At the DFT-r2SCAN level, α-germanium(II) telluride in R3m shows a volume of the unit cell (hexagonal axes) of 167.8 Å³ and a number of formula units Z of 3.
At the DFT-PBEsol level, HgZn₄Te₅ in R3m shows a cell volume V (hexagonal axes) of 876.4 Å³ and a number of formula units Z of 3.
At the MACE-MPA-0 (machine-learned potential) level, Sr2TiRuO6 in P4/mmm shows a volume of the conventional unit cell (Z = 1) of 124.5 Å³.
At the PET-OMAD-S (machine-learned potential) level, Y₂Pt₂Cd in C2/m shows a unit cell volume of 211.1 Å³ and a number of atoms in the cell of 10.
According to DFT-r2SCAN, Y₂PS in R3̄m has a cell volume (hexagonal axes) of 265.0 Å³, a number of formula units Z of 3 and a volume per atom of 22.08 Å³.
According to DFT-r2SCAN, CaSc₄Ga₅ in P4/mmm has a cell volume V of 196.4 Å³, a number of formula units Z of 1 and a volume per atom of 19.64 Å³.
At the DFT-PBEsol level, CuSn₃S₈ in P3̄m1 shows a cell volume (Z = 1) of 238.8 Å³.
At the DFT-PBE level, Li₂In in Cmcm shows a unit cell volume of 225.4 Å³ and a number of formula units Z of 4.
At the DFT-PBEsol level, NaCl-type rubidium bromide shows a unit-cell volume (8 atoms) of 316.3 Å³ and a volume per atom of 39.54 Å³.
At the DFT-PBE level, Rh₇Sb₈ in C2/m shows a volume of the unit cell (30 atoms) of 606.3 Å³.
At the PET-OMAD-S+D3(BJ) (machine-learned potential) level, C₁₈H₁₆O₄S₂ in P2₁/c shows a conventional cell volume of 769.8 Å³ and a number of atoms in the cell of 80.
According to DFT-PBEsol, Hg₂Ga₂O₅ in R3m has a cell volume (hexagonal axes, Z = 3) of 345.8 Å³.
According to DFT-PBEsol, SnNb₂CCl₂ in P3̄m1 has a volume of the unit cell of 229.3 Å³ and a number of formula units Z of 2.
According to r2SCAN+rVV10, Ba₆N₃Br₂Cl in P3̄m1 has a cell volume (12 atoms) of 339.2 Å³ and a volume per atom of 28.27 Å³.
At the r2SCAN+rVV10 level, PbZn₁₁S₁₂ in C2 shows a unit cell volume (48 atoms) of 956.6 Å³ and a volume per atom of 19.93 Å³.
According to rev-vdW-DF2, phosphorus(III) iodide in R3̄ has a cell volume V (hexagonal axes, 24 atoms) of 883.2 Å³.
According to DFT-PBE, CoAl in C2/m has a unit cell volume (Z = 6) of 145.1 Å³ and a volume per atom of 12.09 Å³.
According to DFT-PBEsol, YAg₅ in P6/mmm has a unit cell volume of 117.5 Å³ and a number of formula units Z of 1.
At the PET-OMat-S (machine-learned potential) level, Co₅Ni₃SiGe₃ in P3m1 shows a cell volume (Z = 1) of 138.3 Å³.
According to DFT-r2SCAN, W₁₃InAs₂ in P4/mmm has a conventional cell volume (16 atoms) of 268.0 Å³.
At the PBE0 level, antifluorite dipotassium monoxide in Fm3̄m shows a unit cell volume (12 atoms) of 260.8 Å³ and a volume per atom of 21.73 Å³.
At the mBEEF level, Ca2ScRuO6 in Fm-3m (remark: not the ground state) shows a cell volume of 496.7 Å³ and a number of atoms in the cell of 40.
According to MACE-MPA-0 (machine-learned potential), HfZrCrN3 in Imm2 has a volume of the conventional unit cell (12 atoms) of 131.1 Å³.
At the DFT-r2SCAN level, BaGd₂Th₂O₈ in R3̄m shows a unit cell volume (hexagonal axes, Z = 3) of 604.5 Å³.
At the MACE-MPA-0 (machine-learned potential) level, Sn3SrNb2O9 in P-3m1 shows a cell volume (Z = 1) of 245.6 Å³ and a volume per atom of 16.37 Å³.
According to OFR2, LaMg6Al2 in P4/mmm has a volume of the unit cell of 205.8 Å³ and a number of formula units Z of 1.
According to DFT-r2SCAN, Na₃AgPu₂S₆ in C2/m has a cell volume V (Z = 2) of 539.0 Å³.
According to r2SCAN+rVV10, AgPbBiTe₃ in Imm2 has a cell volume V (Z = 2) of 368.9 Å³.
At the SevenNet-0 (machine-learned potential) level, CaMgIn₂ in Fm3̄m shows a unit cell volume (Z = 4) of 416.3 Å³ and a volume per atom of 26.02 Å³.
According to r2SCAN+rVV10, C40 HfSn₂ has a unit cell volume (Z = 3) of 197.9 Å³.
At the PET-OMAD-S (machine-learned potential) level, Si2CSn in Cm shows a volume of the unit cell of 279.1 Å³ and a number of atoms in the cell of 16.
According to mBEEF, IrCoCu₂Al₄ in Cmm2 has a conventional cell volume (16 atoms) of 201.4 Å³.